Simulation summary

* Pb3Y2Sn3S12 in Pmc21: r2SCAN meta-GGA energy above hull 7 meV/atom, cohesive energy 4.12 eV/atom, density 5.51 g/cm³, formation energy with spin-orbit coupling -0.982 eV/atom [experiment: density = 5.6622 g/cm³ (orthorhombic, calculated from X-ray cell)]
* Ca2PI in R-3m: HSE06 hybrid DFT computed least direct gap 2.68 eV, computed band gap with spin-orbit coupling 2.31 eV, computed least direct gap with spin-orbit coupling 2.68 eV
* AuInSe2 in P-1: r²SCAN+rVV10 computed band gap 1.15 eV
* La2GaAl5 in Amm2, (010) face, 16.5 Å thick film: DFT (PBEsol) (remark: doubtful) density of states within about 0.2 eV of the Fermi level 0.496 states/eV per atom
* LaCo2SnSb in P4/nmm: r2SCAN meta-GGA electrons per atom (filled shells, La 5d) 2.3, band centre from the Fermi level (filled shells, La 5d) -2.49 eV, electrons per atom (filled shells, La 4f) 0.2, band centre from the Fermi level (filled shells, La 4f) -1.44 eV, electrons per atom (filled shells, Co 3d) 8.0, band centre from the Fermi level (filled shells, Co 3d) -1.37 eV
* Hf2Ti2N3 in C2/m: r2SCAN meta-GGA reflectance (450 nm) 55 %, reflectance (550 nm) 50 %, reflectance (633 nm) 46 %, reflectance (650 nm) 47 %
* W2CrFe3 in R-3m: r2SCAN meta-GGA states at Fermi level with spin-orbit coupling 1.22 per eV per atom, cohesive energy with spin-orbit coupling 5.22 eV/atom
* Au2PtIn in I4/mmm: r2SCAN meta-GGA volume 17.6 Å³ per atom
* MgGeN2 in Pna21, temperature: 300: Boltzmann equation in PET-MAD, on a structure that the potential relaxed and DFT didn't mean lattice thermal conductivity at 300 K by the Boltzmann equation in a learned potential 62.89 W/(m K), lattice thermal conductivity in its best direction at 300 K by the Boltzmann equation in a learned potential 67.65 W/(m K), lattice thermal conductivity in its worst direction at 300 K by the Boltzmann equation in a learned potential 59.90 W/(m K), ratio of the best direction's lattice thermal conductivity to the worst's at 300 K by the Boltzmann equation in a learned potential 1.13, mean lattice thermal conductivity with one isotope of each element at 300 K by the Boltzmann equation in a learned potential 69.10 W/(m K), mean width of the phonons, as a share of their frequency, at 300 K by the Boltzmann equation in a learned potential 0.42 %
* Ho2In in P63/mmc, (0001) face, top layer a half-occupied layer of Ho, then HoIn: r2SCAN meta-GGA surface energy 1.23 J/m²
* SrSc4O6 in Cmcm, (100) face, top layer SrSc4O6, then SrSc4O6: r2SCAN meta-GGA surface energy 1.25 J/m²
* Y2MgCu2 in P4/mbm: r2SCAN meta-GGA electrons per atom (filled shells, Y 4d) 2.4, band centre from the Fermi level (filled shells, Y 4d) -1.79 eV, electrons per atom (filled shells, Cu 3d) 9.7, band centre from the Fermi level (filled shells, Cu 3d) -3.33 eV